Calculated properties

compound & symmetry & theory & result \\
\hline
La5Ru2Pt2 & Cmce & r2SCAN & avg. Bader vol. (La) 22.4 Å^3; avg. Bader vol. (Ru) 26.5 Å^3; avg. Bader vol. (Pt) 32.2 Å^3 \\
Ti2MnCoPt2Ga2 & P-4m2 & r2SCAN & avg. Bader vol. (Ti) 9.6 Å^3; avg. Bader vol. (Mn) 12.7 Å^3; avg. Bader vol. (Co) 13.3 Å^3; avg. Bader vol. (Pt) 21.8 Å^3; avg. Bader vol. (Ga) 13.0 Å^3 \\
tetragonal Y2Rh5InGa2 & P4/mbm & r2SCAN & avg. Bader vol. (Y) 14.4 Å^3; avg. Bader vol. (Rh) 20.0 Å^3; avg. Bader vol. (In) 17.3 Å^3; avg. Bader vol. (Ga) 12.2 Å^3 \\
triclinic CuFe(PO4)2 & P1 & r2SCAN+U & avg. Bader vol. (Cu) 9.5 Å^3; avg. Bader vol. (Fe) 7.4 Å^3; avg. Bader vol. (P) 2.8 Å^3; avg. Bader vol. (O) 14.7 Å^3 \\
orthorhombic Na4Au2BiP & Amm2 & r2SCAN & avg. Bader vol. (Na) 10.5 Å^3; avg. Bader vol. (Au) 32.8 Å^3; avg. Bader vol. (Bi) 49.2 Å^3; avg. Bader vol. (P) 36.4 Å^3 \\
YCu11Zn & C2/m & r2SCAN & avg. Bader vol. (Y) 14.7 Å^3; avg. Bader vol. (Cu) 13.0 Å^3; avg. Bader vol. (Zn) 12.3 Å^3 \\
monoclinic BaAm2Si2S8 & Cc & r2SCAN & avg. Bader vol. (Ba) 27.2 Å^3; avg. Bader vol. (Am) 20.9 Å^3; avg. Bader vol. (Si) 5.4 Å^3; avg. Bader vol. (S) 30.4 Å^3 \\
trigonal HgGaPaBr6 & P-31c & r2SCAN+rVV10 & avg. Bader vol. (Hg) 40.9 Å^3; avg. Bader vol. (Ga) 23.4 Å^3; avg. Bader vol. (Pa) 19.3 Å^3; avg. Bader vol. (Br) 40.5 Å^3 \\
triclinic CsRh(HF2)F4 & P-1 & r2SCAN & avg. Bader vol. (Cs) 36.1 Å^3; avg. Bader vol. (Rh) 10.6 Å^3; avg. Bader vol. (H) 0.8 Å^3; avg. Bader vol. (F) 15.5 Å^3 \\
C16H28Mg3N2O24 & P-1 & r2SCAN+rVV10 & avg. Bader vol. (N) 13.2 Å^3; avg. Bader vol. (H) 2.2 Å^3; avg. Bader vol. (Mg) 4.6 Å^3; avg. Bader vol. (C) 8.0 Å^3; avg. Bader vol. (O) 16.8 Å^3 \\
rhombohedral La9InGe3S21 & R3 & r2SCAN & avg. Bader vol. (La) 20.9 Å^3; avg. Bader vol. (In) 14.9 Å^3; avg. Bader vol. (Ge) 12.0 Å^3; avg. Bader vol. (S) 27.9 Å^3 \\
trigonal FeIrCl6 & P-31c & r2SCAN+U+rVV10 & avg. Bader vol. (Fe) 9.2 Å^3; avg. Bader vol. (Ir) 14.6 Å^3; avg. Bader vol. (Cl) 25.8 Å^3 \\
monoclinic Na2Y3AgSe6 & C2/m & r2SCAN+rVV10 & avg. Bader vol. (Na) 9.2 Å^3; avg. Bader vol. (Ag) 20.8 Å^3; avg. Bader vol. (Y) 15.0 Å^3; avg. Bader vol. (Se) 35.2 Å^3 \\
cubic U3Au3Sn4 & I-43d & r2SCAN & avg. Bader vol. (U) 23.0 Å^3; avg. Bader vol. (Au) 25.1 Å^3; avg. Bader vol. (Sn) 26.2 Å^3 \\
tetragonal RbMnSb & P4/nmm & r2SCAN+rVV10 & avg. Bader vol. (Rb) 30.5 Å^3; avg. Bader vol. (Mn) 17.1 Å^3; avg. Bader vol. (Sb) 45.5 Å^3 \\
monoclinic Bi3MnS6 & P21/m & r2SCAN & avg. Bader vol. (Bi) 23.8 Å^3; avg. Bader vol. (Mn) 10.6 Å^3; avg. Bader vol. (S) 27.4 Å^3 \\
orthorhombic Ni6Cu5As & Immm & r2SCAN & avg. Bader vol. (Ni) 10.9 Å^3; avg. Bader vol. (Cu) 10.9 Å^3; avg. Bader vol. (As) 13.5 Å^3 \\
orthorhombic Nb4RuIr3 & Pmmm & r2SCAN & avg. Bader vol. (Nb) 12.8 Å^3; avg. Bader vol. (Ru) 17.2 Å^3; avg. Bader vol. (Ir) 19.4 Å^3 \\
monoclinic Pd8BBi2 & C2/m & r2SCAN & avg. Bader vol. (Pd) 17.1 Å^3; avg. Bader vol. (B) 5.7 Å^3; avg. Bader vol. (Bi) 20.6 Å^3 \\
orthorhombic MnZn6Ga & Amm2 & r2SCAN & avg. Bader vol. (Mn) 13.0 Å^3; avg. Bader vol. (Zn) 14.4 Å^3; avg. Bader vol. (Ga) 16.4 Å^3 \\
cubic RaEuHfSnO6 & F-43m & r2SCAN & avg. Bader vol. (Ra) 23.5 Å^3; avg. Bader vol. (Eu) 19.1 Å^3; avg. Bader vol. (Hf) 9.7 Å^3; avg. Bader vol. (Sn) 9.5 Å^3; avg. Bader vol. (O) 13.4 Å^3 \\
tetragonal Ca2Pt3GaAl4 & P-4m2 & r2SCAN & avg. Bader vol. (Ca) 13.6 Å^3; avg. Bader vol. (Pt) 35.1 Å^3; avg. Bader vol. (Ga) 22.4 Å^3; avg. Bader vol. (Al) 8.3 Å^3 \\
Sr2P7Br & P213 & r2SCAN & avg. Bader vol. (Sr) 19.6 Å^3; avg. Bader vol. (P) 23.6 Å^3; avg. Bader vol. (Br) 37.4 Å^3 \\
triclinic Pd3PtIn & P-1 & r2SCAN & avg. Bader vol. (Pd) 15.7 Å^3; avg. Bader vol. (Pt) 17.8 Å^3; avg. Bader vol. (In) 14.1 Å^3 \\